Calculated properties

With r²SCAN, we obtain for Ca2Ir3CuSi4 (P-4m2) a states at the Fermi level of 0.53 per eV per atom. With r²SCAN, we obtain for calcium magnesium boride (CaMgB12) (P4/mmm, no. 123) an electrons per atom (filled shells, B 2p) of 2.6 and a band centre from the valence band top (filled shells, B 2p) of -4.77 eV. With r²SCAN, we obtain for YAg2InO4 (P-3m1) a rms displacement at 298 K (Ag, c) of 0.077 Å, a rms displacement at 298 K (Ag, perpendicular to c) of 0.150 Å, a rms displacement at 298 K (Y, c) of 0.120 Å, a rms displacement at 298 K (Y, perpendicular to c) of 0.066 Å, a rms displacement at 298 K (In, c) of 0.087 Å and a rms displacement at 298 K (In, perpendicular to c) of 0.073 Å. Calculations on yttrium tin arsenide (Y2SnAs) (Cmcm, no. 63) with r2SCAN+rVV10 yield a states at Fermi level with spin-orbit coupling of 0.35 per eV per atom. With r2SCAN+rVV10, we obtain for Tl4Y3PuSe8 (R-3m) a sizes of spin moments (with spin-orbit coupling, Pu) of 4.63 μB. With GGA-PBEsol, we obtain for D019 Fe3Ga a resistivity at 300 K (a) of 46 μΩ cm and a resistivity at 300 K (c) of 28 μΩ cm. With r²SCAN, we obtain for LaFeSn intermetallic (P4/nmm, no. 129) (remark: metallic, and in good metals electrons carry most of the heat) a bulk over shear modulus of 2.00, a longitudinal sound speed of 3.86 km/s, a transverse sound speed of 2.12 km/s, a mean sound speed of 2.36 km/s, a Debye temperature of 239 K and a minimum lattice thermal conductivity of 0.52 W/(m K). Calculations on free carriers (electrons) in cubic ruthenium ditelluride with r2SCAN with spin–orbit coupling (remark: The undoped crystal's own electrons and holes change the coefficient by 10 μV/K or more up to 10¹⁸ per cm³ at 300 K, up to 10¹⁹ at 600 K and up to 10¹⁹ at 900 K, and the second set's often at heavier doping and lower temperature too. Those values hang on the gap, and on giving electrons and holes the same relaxation time. r2SCAN usually makes a gap too narrow. HSE06 gives these bands a gap of 0.72 eV) yield a Seebeck coefficient at 300 K (doping 1e+18 per cm³) of -315 μV/K, a Seebeck coefficient at 300 K (doping 1e+19 per cm³) of -148 μV/K and a Seebeck coefficient at 300 K (doping 1e+20 per cm³) of -42 μV/K. Calculations on La2MgZn2 intermetallic (Cmmm, no. 65) with r²SCAN yield a log moment slope with log volume of 5.60 and a hydrostatic bulk modulus of 35.5 GPa. Calculations on sodium silver bromide (NaAg2Br3) (I4/mmm, no. 139) with r2SCAN+rVV10 yield a volume of 24.1 Å³ per atom. With HSE06 with spin–orbit coupling, we obtain for free carriers (electrons) in silver copper aluminum selenide (AgCuAl2Se4) (I-42m, no. 121) a highest power factor over relaxation time (300 K) of 1.7 ×10¹⁰ W/(m K² s), a highest power factor over relaxation time (600 K) of 4.5 ×10¹⁰ W/(m K² s) and a highest power factor over relaxation time (900 K) of 8.1 ×10¹⁰ W/(m K² s). Calculations on CrPaS4 (C2/c) with HSE yield a computed band gap of 2.09 eV.